Computed values

According to r2SCAN+rVV10, PBr7 [Pnma] has an energy above the convex hull of 0.0 meV/atom, an atomization energy per atom of 2.01 eV atom⁻¹ and a mass per unit volume of 3.82 g/cc.

At the r2SCAN level, Y2SiO4(CO3) [P-1] (at 300 K) shows a lattice thermal conductivity along the a axis within a single 100 nm grain of 3.8 W/m-K, a b-axis κ_ph within one 100 nm crystallite of 3.4 W/m-K and a lattice contribution to the thermal conductivity along c within one grain of size 100 nm of 3.0 W/m-K.

According to r2SCAN, a single niobium impurity atom in epsilon-cobalt monosilicide (remark: it replaces Si) has a dissolution energy at saturation of 1.88 eV and a relaxation volume ΔV_rel of 8.5 Å³ per solute atom.

According to HSE06+BSE, antimony pentachloride [P63/mmc] (1.5 GPa) has an E_b (lowest direct exciton) of 1.288 eV.